DFT (r2SCAN) gives CoLa2 (No. 140) a mass per unit volume of 6.66 g/cm^3, an E_coh of 4.14 eV atom⁻¹ and a density of states at the Fermi level of 0.70 per eV per atom.

DFT (r2SCAN) predicts that NbAgO3 (No. 63) has a mass per unit volume of 6.82 g/cm^3, an E_hull (compound itself excluded from the hull) of 25 meV per atom and an E_coh of 5.63 eV atom⁻¹. Measurements on NbAgO3 (perovskite type) find a density of 6.782 g/cm³ (X-ray cell volume).